Compound & Space group & Method & Result \\
\hline
Ni₄Mo₄O₁₇(O₂) & P1 & r2SCAN+U & spacing between the uppermost valence band and the next one of like spin 0.10 eV \\
CaLa₂Fe₃O₉ & Pnma & r2SCAN+U & spacing between the uppermost valence band and the next one of like spin 0.05 eV \\
Cm₂O₂(CO₃) & Cmcm & r2SCAN meta-GGA & spacing between the uppermost valence band and the next one of like spin 0.00 eV \\
YCmZr₂O₇ & Imma & r2SCAN meta-GGA & spacing between the uppermost valence band and the next one of like spin 0.37 eV \\
Cs2NaYbBr6 & Fm-3m & r2SCAN+rVV10 & spacing between the uppermost valence band and the next one of like spin 0.00 eV \\
Ba₂AcNpO₆ & P2₁/c & r2SCAN meta-GGA & spacing between the uppermost valence band and the next one of like spin 0.00 eV \\
RbCuFe(PO₄)₂ & P2₁/c & r2SCAN+U & spacing between the uppermost valence band and the next one of like spin 0.00 eV \\
Cr₃BO₆ & Pnma & r2SCAN+U & spacing between the uppermost valence band and the next one of like spin 0.00 eV \\
CuCdF₅ & P-1 & r2SCAN meta-GGA & spacing between the uppermost valence band and the next one of like spin 0.22 eV \\
Sr3Cu2Fe2O5Se2 & I4/mmm & r2SCAN meta-GGA & spacing between the uppermost valence band and the next one of like spin 0.00 eV \\
NiInTeO6 & P42nm & r2SCAN+U & spacing between the uppermost valence band and the next one of like spin 0.05 eV \\
Cs₂Zn₂CrTe₄ & C2/m & r2SCAN+rVV10 & spacing between the uppermost valence band and the next one of like spin 0.17 eV \\
CaLaAgFeO₆ & Pc & r2SCAN+U & spacing between the uppermost valence band and the next one of like spin 0.00 eV \\
MnAuBr6 & C2/m & r2SCAN+U+rVV10 & spacing between the uppermost valence band and the next one of like spin 0.04 eV \\
LiTiMoO₄ & Cmcm & r2SCAN+U & spacing between the uppermost valence band and the next one of like spin 0.00 eV \\
Zn₂MnTeO₆ & C2/c & r2SCAN+U & spacing between the uppermost valence band and the next one of like spin 0.18 eV \\
NaGaPaCl₆ & P-31c & r2SCAN+rVV10 & spacing between the uppermost valence band and the next one of like spin 0.00 eV; energy distance to the opposite-spin VBM 1.59 eV \\